Compound, Symmetry, Theory, Remark, Net moment [μB/formula unit]
AlGe2As, Pmm2, r2SCAN+rVV10, -, 0.00
Ti2MoAu2, I4/mmm, r2SCAN, -, 0.00
K2Au3, Immm, r2SCAN, -, 0.00
ScAl4Bi4, P2_1/c, r2SCAN+rVV10, -, 0.00
ReOF4, C2/c, r2SCAN+rVV10, other calculations of this phase find no net moment, 1.00
AuCu3-type YPt3, -, r2SCAN, -, 0.00
TaNb2InC2, P6_3/mmc, r2SCAN, -, 0.00
scheelite-type YVO4, -, r2SCAN+rVV10, -, 0.00
Ni3SeO5, R3, TASK, another spin order may be lower, 5.99
PrPd2Au3, Imm2, r2SCAN, 4f moments left out, 0.00
SrCa3Ni4, P3m1, r2SCAN, another spin order may be lower, 0.58
KNi2Se3, R-3m, PBE, -, 0.00
K2NaAlAs2, Ibam, HSEsol, -, 0.00
SrNiAlO4, C2, PBE+U, -, 0.00
MgMnCl4, P2/m, r2SCAN+rVV10, -, 0.00
Li4Sc3US8, R-3m, r2SCAN, -, 2.99
Sr3Hf2O7, Ccce, r2SCAN, -, 0.00
PdNiF6, R-3, r2SCAN+rVV10, -, 2.0
CsHg5Cl11, C2/m, r2SCAN+rVV10, -, 0.00
B1 GaN, -, HSE06, -, 0.00
ilmenite-type LiTaO3, -, PBE0, -, 0.00
Cd(CN)2, P-3m1, r2SCAN, -, 0.00
LuFe2Zn4, I4/mmm, r2SCAN, the magnetic order is undecided, 4.86
Li2TiN2, P-3m1, r2SCAN, -, 0.00